Calculated properties

r2SCAN meta-GGA gives SnCuZr (space group Pnma) a principal component of the electric field gradient at the zirconium site of -7.23 ×10²¹ V/m², a (Vxx − Vyy)/Vzz at the Zr site of 0.12, a Zr quadrupolar coupling magnitude of 30.8 MHz, a Zr NQR frequency ν_NQR (highest line) of 9.21 MHz, a principal component of the electric field gradient at the copper site of -1.34 ×10²¹ V/m² and a (Vxx − Vyy)/Vzz at the Cu site of 0.76.

r2SCAN meta-GGA gives RuRhTe₄ (space group P2₁/c) a principal component of the electric field gradient at the rhodium site of -3.48 ×10²¹ V/m², a (Vxx − Vyy)/Vzz at the Rh site of 0.32, a principal component of the electric field gradient at the ruthenium site of -5.06 ×10²¹ V/m², a (Vxx − Vyy)/Vzz at the Ru site of 0.23, a Ru quadrupolar coupling magnitude of 56.3 MHz and a Ru NQR frequency ν_NQR (highest line) of 16.7 MHz.

r2SCAN meta-GGA predicts that Zn₃Ca₂Sr (space group P4/mmm) has a principal component of the electric field gradient at the strontium site of -2.17 ×10²¹ V/m², a (Vxx − Vyy)/Vzz at the Sr site of 0.00, a Sr quadrupolar coupling magnitude of 16.0 MHz, a Sr NQR frequency ν_NQR (highest line) of 2.66 MHz, a principal component of the electric field gradient at the calcium site of 0.60 ×10²¹ V/m² and a (Vxx − Vyy)/Vzz at the Ca site of 0.00.

r2SCAN meta-GGA predicts that CoFe₄Si (space group P4/mmm) has a principal component of the electric field gradient at the cobalt site of -0.39 ×10²¹ V/m², a (Vxx − Vyy)/Vzz at the Co site of 0.00, a Co quadrupolar coupling magnitude of 3.95 MHz, a Co NQR frequency ν_NQR (highest line) of 0.846 MHz, a principal component of the electric field gradient at the silicon site of -0.90 ×10²¹ V/m² and a (Vxx − Vyy)/Vzz at the Si site of 0.00.

r2SCAN+rVV10 gives VBaTlSe₄ (space group P2₁/m) a principal component of the electric field gradient at the thallium site of 2.10 ×10²¹ V/m², a (Vxx − Vyy)/Vzz at the Tl site of 0.03, a principal component of the electric field gradient at the barium site of -5.76 ×10²¹ V/m², a (Vxx − Vyy)/Vzz at the Ba site of 0.73, a Ba quadrupolar coupling magnitude of 32.9 MHz and a Ba NQR frequency ν_NQR (highest line) of 17.8 MHz.

r2SCAN meta-GGA gives Pt₂CrV (space group Cmmm) a principal component of the electric field gradient at the chromium site of 0.71 ×10²¹ V/m².

r2SCAN+rVV10 predicts that AlPSe₄ (space group I222) has a principal component of the electric field gradient at the selenium site of 44.5 ×10²¹ V/m² and a (Vxx − Vyy)/Vzz at the Se site of 0.56.

r2SCAN meta-GGA predicts that Pt₅FeSb (space group P4/mmm) has a principal component of the electric field gradient at the iron site of 1.30 ×10²¹ V/m², a (Vxx − Vyy)/Vzz at the Fe site of 0.00, a principal component of the electric field gradient at the antimony site of -5.06 ×10²¹ V/m², a (Vxx − Vyy)/Vzz at the Sb site of 0.00, a Sb quadrupolar coupling magnitude of 66.5 MHz and a Sb NQR frequency ν_NQR (highest line) of 19.9 MHz.